- Ca3BaGe8 in R32: PBEsol unit-cell volume (hexagonal axes) 873.7 Å³, number of formula units Z 3
- InZnAgLa in F-43m: MACE-MPA-0 (machine-learned potential) conventional cell volume 369.1 Å³, number of formula units Z 4, volume per atom 23.07 Å³
- Nb2CAs MAX phase: B3LYP conventional cell volume 117.3 Å³, number of atoms in the cell 8
- ZnPb3Se4 in P-43m: PET-OMat-S (machine-learned potential) unit cell volume 286.9 Å³, number of atoms in the cell 8
- ZnHg in P-6m2: PET-OMAD-S (machine-learned potential) conventional cell volume 37.64 Å³, number of formula units Z 1, volume per atom 18.82 Å³
- HfS in P6_3/mmc: SCAN+rVV10 unit-cell volume (4 atoms) 66.22 Å³
- Sc2NiAg in P4/mmm: PBEsol unit cell volume 69.07 Å³, number of formula units Z 1
- AuAg in Pmma: HSEsol cell volume V 67.54 Å³, number of atoms in the cell 4
- LuLiRb2Cl6 in I4/m: r2SCAN+rVV10 cell volume V (Z = 2) 525.4 Å³
- Ag3BO3 in R32: PET-OMat-S (machine-learned potential) cell volume V (hexagonal axes) 292.9 Å³, number of formula units Z 3, volume per atom 13.95 Å³
- Al4In2O9 in P-3c1: r2SCAN volume of the conventional unit cell (Z = 2) 294.9 Å³
- Ga2ZnPdLa in I-4m2: r2SCAN unit cell volume 196.0 Å³, number of atoms in the cell 10
- CuPt4 in I4/m: MACE-MPA-0 (machine-learned potential) unit-cell volume 149.5 Å³, number of formula units Z 2
- TiAg2Cs2S4 in C222: rVV10 volume of the unit cell (Z = 2) 506.8 Å³
- NaPd2H5 in Cmmm: r2SCAN cell volume V (Z = 2) 143.4 Å³, volume per atom 8.960 Å³
- PbSn4O9 in C2: WC unit cell volume (28 atoms) 437.6 Å³, volume per atom 15.63 Å³
- CmCl3 in P6_3/m: HSE06 unit cell volume (8 atoms) 201.9 Å³
- Ni2PtCoRu2 in P4mm: r2SCAN (remark: doubtful) unit-cell volume (6 atoms) 74.88 Å³, volume per atom 12.48 Å³
- half-Heusler BiCoHf: r2SCAN+rVV10 unit cell volume 230.0 Å³, number of formula units Z 4
- Al2CuNi3 in Cmmm: EAM (force field) (remark: doubtful: it relaxed to a cell whose proportions differ from the given one's by over 8%) unit-cell volume (12 atoms) 156.3 Å³
- GaAlLi2I8 in C2: SevenNet-l3i5 (machine-learned potential) cell volume V 1070 Å³, number of formula units Z 2
- Nb2Zr4SiCN4 in Cm: PBEsol volume of the conventional unit cell (24 atoms) 325.1 Å³
- Be2Ge2PAs3 in C2: MACE-MPA-0+D3(BJ) (machine-learned potential) unit cell volume 302.2 Å³, number of atoms in the cell 16
- Rb2LiScF6 in Fm-3m: r2SCAN conventional cell volume (Z = 4) 573.6 Å³
- MnFePd2PtNi3 in Pmmm: PBEsol unit cell volume 100.3 Å³, number of formula units Z 1
- Cd3MgSeTe3 in P3m1: M06-SX unit-cell volume (8 atoms) 263.0 Å³, volume per atom 32.87 Å³
- Ga4NSb2As in I-42m: HSE06 volume of the unit cell 352.3 Å³, number of atoms in the cell 16
- InRh2Cd in Fm-3m: r2SCAN+SOC unit-cell volume (Z = 4) 260.4 Å³
- Sn2CoMnLa2 in P-4m2: PBE unit cell volume 150.9 Å³, number of atoms in the cell 6, volume per atom 25.15 Å³
- Lu8Hf3Se18 in C2/m: r2SCAN+D4 conventional cell volume 1556 Å³, number of formula units Z 2
- Mn2Ag3F7 in Amm2: r2SCAN+U unit cell volume 339.6 Å³, number of formula units Z 2
- Ga2RuHf3 in P4/mmm: PBEsol conventional cell volume (6 atoms) 104.2 Å³